According to r2SCAN, hexagonal LiNi2ZnB2 [No. 180] has a unit-cell volume (Z = 3) of 180.7 Å³ and a volume per atom of 10.04 Å³.

At the r2SCAN level, rhombohedral InAlO3 [No. 161] shows a unit-cell volume (hexagonal axes) of 305.3 Å³, a number of formula units Z of 6 and a volume per atom of 10.18 Å³.

At the r2SCAN level, orthorhombic CaIn2S4 (calcium indium sulfide) [No. 74] shows a unit-cell volume of 677.9 Å³, a number of formula units Z of 4 and a volume per atom of 24.21 Å³.

According to r2SCAN, hexagonal La2AgAl3 [No. 194] has a unit-cell volume (Z = 2) of 268.3 Å³ and a volume per atom of 22.36 Å³.

According to SevenNet-l3i5 (machine-learned potential), Pt3ZnPbSb [Amm2] has a unit-cell volume (24 atoms) of 495.5 Å³ and a volume per atom of 20.65 Å³.

According to r2SCAN, triclinic BaHgGe2O6 [No. 1] has a unit-cell volume (30 atoms) of 454.5 Å³.

According to r2SCAN, Tl2Ni3S4 [Fmmm] has a unit-cell volume of 747.7 Å³, a number of atoms in the cell of 36 and a volume per atom of 20.77 Å³.

According to PET-OMat-S (machine-learned potential), tetragonal TaVS5 [No. 107] has a unit-cell volume (14 atoms) of 450.0 Å³.

According to MACE-MPA-0 (machine-learned potential), orthorhombic CuAl4 [No. 68] has a unit-cell volume (20 atoms) of 340.2 Å³.

At the SevenNet-l3i5 (machine-learned potential) level, cubic PbZrO3 [Pm-3m] shows a unit-cell volume (Z = 1) of 74.61 Å³.

At the r2SCAN+rVV10 level, triclinic ZrSCl6 [No. 2] shows a unit-cell volume (Z = 2) of 443.0 Å³ and a volume per atom of 27.69 Å³.

At the r2SCAN level, hexagonal La3Rh2Pt [No. 193] shows a unit-cell volume (Z = 2) of 312.7 Å³.

According to r2SCAN+U, monoclinic MnRhZrO5 [No. 9] has a unit-cell volume (32 atoms) of 358.4 Å³.

At the PET-OMat-S (machine-learned potential) level, cubic Ba2LuWO6 [No. 225] shows a unit-cell volume (40 atoms) of 599.9 Å³.

At the r2SCAN level, monoclinic Cs2Rb2MoO5 [No. 5] shows a unit-cell volume of 435.8 Å³ and a number of atoms in the cell of 20.

At the SevenNet-l3i5 (machine-learned potential) level, SnGeSi2O8 [I-4m2] shows a unit-cell volume of 246.6 Å³ and a number of formula units Z of 2.

At the PBE level, orthorhombic K2CuVS4 [No. 70] shows a unit-cell volume (Z = 8) of 1649 Å³.

At the OFR2 level, cubic SrNi3O4 [No. 223] shows a unit-cell volume of 167.8 Å³ and a number of formula units Z of 2.

According to PBEsol, tetragonal CdPbP2 [No. 115] has a unit-cell volume of 106.2 Å³ and a number of formula units Z of 1.

According to PBEsol, tetragonal NbRu5Al4 [No. 123] has a unit-cell volume of 137.1 Å³ and a number of formula units Z of 1.

According to SCAN+rVV10, Li3AsSe4 [P-43m] has a unit-cell volume of 186.6 Å³, a number of atoms in the cell of 8 and a volume per atom of 23.33 Å³.

At the r2SCAN level, Ti3WSi4As4 [P4mm] shows a unit-cell volume (Z = 1) of 185.9 Å³.

According to r2SCAN+D4, monoclinic ZnGeI4 [No. 6] has a unit-cell volume (Z = 1) of 229.0 Å³.

According to r2SCAN, orthorhombic Sc2Cr3Ge4 [No. 62] has a unit-cell volume (Z = 4) of 592.9 Å³.

At the r2SCAN+rVV10 level, rhombohedral Cr15Ta16PoO88 [No. 160] shows a unit-cell volume (hexagonal axes) of 5112 Å³ and a number of formula units Z of 3.

According to PBE, orthorhombic IrPdGe2 [No. 26] has a unit-cell volume (8 atoms) of 129.9 Å³.

According to PET-OMAD-S (machine-learned potential), tetragonal AlBP2 [No. 115] has a unit-cell volume (Z = 1) of 62.70 Å³.

According to HSE06+D3, orthorhombic CuCd2AlS4 [No. 31] has a unit-cell volume (16 atoms) of 336.3 Å³ and a volume per atom of 21.02 Å³.

At the revPBE level, trigonal AgNiPdSn [No. 156] shows a unit-cell volume (Z = 1) of 71.78 Å³ and a volume per atom of 17.94 Å³.

At the PBEsol level, rhombohedral In2Tl2Al3P7 [No. 160] shows a unit-cell volume (hexagonal axes, Z = 3) of 992.4 Å³ and a volume per atom of 23.63 Å³.

According to r2SCAN+rVV10, trigonal Cs2UCl6 (dicesium uranium hexachloride) [No. 164] has a unit-cell volume (9 atoms) of 286.1 Å³.

At the SevenNet-0 (machine-learned potential) level, monoclinic ordered Hf0.5Ti0.5Se2 [No. 6] shows a unit-cell volume of 132.7 Å³ and a number of atoms in the cell of 6.